Computed values

BaTe (P63/mmc, no. 194) was studied in DFT-r2SCAN, where its r2SCAN-calculated gap in the absence of spin-orbit effects equals 2.09 eV.

Hg(IO3)2 (P21, no. 4) was studied in DFT-r2SCAN, where its r2SCAN-calculated gap in the absence of spin-orbit effects equals 3.26 eV.

Ac2PH2Br (P-3m1) was studied in DFT-r2SCAN, where its r2SCAN-calculated gap in the absence of spin-orbit effects equals 1.96 eV.

K3Ti(O2)2F3 (Cmcm, no. 63) was studied in DFT-r2SCAN, where its r2SCAN-calculated gap in the absence of spin-orbit effects equals 3.09 eV.

RbK(NH2)2 (Pm, no. 6) was studied in DFT-r2SCAN, where its r2SCAN-calculated gap in the absence of spin-orbit effects equals 2.64 eV.

CsCuPo (C2/m, no. 12) was studied in DFT-r2SCAN, where its r2SCAN-calculated gap in the absence of spin-orbit effects equals 0.45 eV.

Within DFT-r2SCAN, yavapaiite-type SrGe(PO4)2 (C2/m, no. 12) is found to have a r2SCAN-calculated gap in the absence of spin-orbit effects of 5.26 eV.

Rb6Si10O23 (Amm2, no. 38) was studied in DFT-r2SCAN, where its r2SCAN-calculated gap in the absence of spin-orbit effects equals 5.13 eV.